Calculated properties

crystal & space group & theory & remark & result \\
\hline
AlMnHf & No. 38 & r2SCAN & - & conventional cell volume 397.9 Å³; number of atoms in the cell 24; volume per atom 16.58 Å³ \\
CaPdCuP2 & I-4m2 & SG4 & - & cell volume V (Z = 2) 156.2 Å³; volume per atom 15.62 Å³ \\
orthorhombic bismuth chromite & - & r2SCAN+U & - & volume of the conventional unit cell 233.2 Å³; number of formula units Z 4; volume per atom 11.66 Å³ \\
SnSi$_{2}$ & No. 191 & PET-OMat-S (machine-learned potential) & doubtful: it relaxed to a cell whose proportions differ from the given one's by over 8% & volume of the conventional unit cell 62.78 Å³; number of atoms in the cell 3 \\
PtPdRh$_{6}$ & No. 65 & PBEsol & - & volume of the unit cell (16 atoms) 221.0 Å³; volume per atom 13.81 Å³ \\
Sn$_{3}$Co$_{12}$Cr & No. 123 & SevenNet-l3i5 (machine-learned potential) & - & volume of the unit cell 201.9 Å³; number of formula units Z 1 \\
Bi$_{2}$Pt$_{2}$YK & No. 25 & PBE & - & volume of the conventional unit cell (Z = 1) 157.5 Å³ \\
SnAl$_{4}$Te$_{4}$ & No. 205 & HSEsol & - & unit cell volume 2102 Å³; number of atoms in the cell 72 \\